Compound & Symmetry & System & Method & Remark & Result \\
\hline
LaCuSn3 & Cmmm & - & r²SCAN & - & La 5d orbital occupancy per atom 2.3; band center ε_5d − E$_F$ of occupied La states -2.47 eV; La 4f orbital occupancy per atom 0.2; band center ε_4f − E$_F$ of occupied La states -1.60 eV; Cu 3d orbital occupancy per atom 9.7; band center ε_3d − E$_F$ of occupied Cu states -3.93 eV \\
AlAuCa(100) & #62 & top layer Ca, then Al & r²SCAN & - & direction-averaged surface stress (tensile positive) 0.9 N/m \\
Bi$_2$GaNaRb$_2$ & #72 & - & r2SCAN+rVV10 & - & hole eff. mass (a direction) 0.32 mₑ; hole effective mass along c 1.3 mₑ; hole effective mass along [010] 22 mₑ \\
MgMnC$_2$N$_4$ & #166 & - & HSE & - & computed energy gap 4.00 eV \\
Ni$_3$Cr & #139 & - & r²SCAN & - & CIE 1976 lightness 85; a* coordinate in CIELAB color space -1; CIELAB b* 1; C* (CIELAB color) 2 \\
Ag$_4$Ca$_2$F$_9$ & #15 & - & r²SCAN & - & volume 14.7 Å³/atom \\
AuK$_2$I & #11 & - & r2SCAN + spin-orbit coupling & - & VB spin splitting 0.00 meV; valence-band linear Rashba/Dresselhaus spin-splitting coefficient 0.00 eV Å; conduction-electron spin splitting 0.00 meV; spin-splitting parameter α of the conduction band 0.00 eV Å \\
RbGdFeO3 & P21/m & - & r2SCAN+U & - & hole effective mass along [010] 2.3 mₑ; hole eff. mass (a direction) 3.6 mₑ \\
Ga2AlB2N5 & Imm2 & at 6 GPa & rVV10 & - & lowest ω$_{opt}$(Γ) (< 0 if imaginary) 152.4 cm-1 \\
In$_2$ZnTi & #123 & - & GGA-PBEsol & doubtful: differences from other cells or methods may come from unequal k-meshes, smearings or other settings & lowest ω$_{opt}$(Γ) (< 0 if imaginary) 98.75 cm-1 \\
CoFeTaTi & #216 & - & GGA-PBEsol & - & volume 13.3 Å³/atom \\
ZnP & #2 & T = 300 K & r²SCAN & - & median v$_g$ (heat carriers, highest-κ direction) 2.4 km s⁻¹; median relaxation time of heat-carrying phonons along the highest-κ direction 16 ps \\
PrHo3S6 & P21/m & interstitial Ho, in the growth that favours it most & r2SCAN with HSE06 band edges & further charges may be stable & ΔH$_f$ (E$_F$ = E$_{VBM}$ + E$_g$/2) -0.09 eV \\
PbKPS$_4$ & #62 & - & r2SCAN+rVV10 & - & formation energy per atom -0.82 eV/atom \\
BaMg2As2 & I4/mmm & - & r2SCAN+rVV10 & - & average Bader charge of Ba 1.41 e; average Bader charge of Mg 1.58 e; average Bader charge of As -2.28 e \\
CdGaAlSSe3 & P1 & +2% biaxial strain in the (001) plane, other dimensions held & SevenNet-0 (machine-learned potential) & - & lowest ω$_{opt}$(Γ) (< 0 if imaginary) 59.80 cm-1 \\
PtPdH$_6$ & #148 & - & rev-vdW-DF2 & - & density of states within about 0.2 eV of the Fermi energy 0.135 states/eV per atom \\
In$_2$Ca(10$\bar{1}$0) & #194 & top layer half a plane of Ca, then In & r²SCAN & - & E$_{vac}$ − E$_F$ 3.26 eV \\
ordered Hf$_{0.5}$Ti$_{0.5}$Ga & #123 & - & r²SCAN & - & CIE 1976 lightness 74; a* coordinate in CIELAB color space 2; CIELAB b* 1; C* (CIELAB color) 3 \\
cadmium telluride & - & $\mathrm{Vac_{Te}}$-mediated $\mathrm{Cl_{Te}}$ diffusion, triply positive & RPA+ on r2SCAN's orbitals & The guest and the vacancy have formal charges of one sign, so they may repel, and be kept together only by the definition; The lowest form's or the saddle's largest moves, in the smaller cell and then in HSE06, add up to over 0.8 Å, so HSE06's value is less sure; this method missed its lab check & three-dimensional diffusion barrier 1.11 eV \\
CdAlSbS & R3m & - & r²SCAN & - & formation energy per atom -0.58 eV/atom \\
ordered Ga$_{0.25}$Al$_{1.75}$O$_3$ & #148 & Mg-on-Al substitution, Wyckoff site 18f, x = 0.0, y = 0.5, z = 0.15, optimal growth conditions for forming this defect & r2SCAN with HSE06 band edges & further charges may be stable & ΔH$_f$ (E$_F$ = E$_{VBM}$ + E$_g$/2) -0.01 eV \\
C$_{12}$H$_{14}$N$_2$O$_8$S$_2$ & #14 & - & r2SCAN+rVV10 & - & hole eff. mass (a direction) 31 mₑ; hole effective mass along [010] 31 mₑ \\
AlPtMgLi & #129 & - & r²SCAN & - & formation energy per atom -0.79 eV/atom \\
NpPdLi$_2$O$_6$ & #146 & - & r²SCAN & - & in-plane electron effective mass m*$_{ab}$ 2.4 mₑ; c-axis electron effective mass 1.1 mₑ \\
Cu$_2$LaSb$_2$ & #63 & - & r²SCAN & - & average Bader charge of La 1.51 e; average Bader charge of Cu -0.07 e; average Bader charge of Sb -0.68 e \\
FeNb$_4$P(110) & #124 & top layer 0.5 Nb (out of 2 Nb), then Nb & r²SCAN & - & E$_{vac}$ − E$_F$ 3.11 eV \\
CaO(100)/LiTaO$_3$(11$\bar{2}$0) heterojunction & - & - & r2SCAN+rVV10 with HSE06 band edges & - & valence band offset ΔE$_v$ (positive if lower in the substrate) 1.69 eV; conduction band offset ΔE$_c$ (positive if lower in the substrate) 1.76 eV \\
ZnNi & R-3m & - & r²SCAN & - & density of states within about 0.2 eV of the Fermi energy 0.680 states/eV per atom; intraband plasma frequency ω$_p$ (isotropic average) 4.801 eV; intraband plasma energy for polarisation parallel to the basal plane 4.046 eV; c-axis Drude plasma frequency 6.033 eV; orientation-averaged ρλ product 9.040 10⁻¹⁶ Ω m²; in-plane ρλ product 12.08 10⁻¹⁶ Ω m² \\
In$_5$AuSr & #123 & - & r²SCAN & - & unscreened plasma energy of the conduction electrons 5.74 eV; lowest of the three principal unscreened plasma energies 5.31 eV; lowest plasmon energy 11.40 eV; plasmonic FOM (−Re ε/Im ε) at 633 nm 0.87; solar absorptance α$_s$ (opaque) 26 %; VLT (10 nm film) 21 % \\
MnNi$_2$Br$_6$ & #12 & - & r2SCAN+U+rVV10 shifted to the HSE06 gap & - & direct optical absorption onset E$_{onset}$ at 1 μm⁻¹ 3.32 eV; computed absorption threshold measured from the band-gap energy 0.27 eV; direct optical absorption onset E$_{onset}$ at 10 μm⁻¹ 3.98 eV; direct-transition absorption coefficient α(589 nm) 0.00 per μm; ideal solar cell efficiency η (thickness L = 0.5 μm, direct absorption) 2.0 % \\
DyMg & Pm-3m & - & r²SCAN & - & CIE 1976 lightness 79; a* coordinate in CIELAB color space 3; CIELAB b* -2; C* (CIELAB color) 3 \\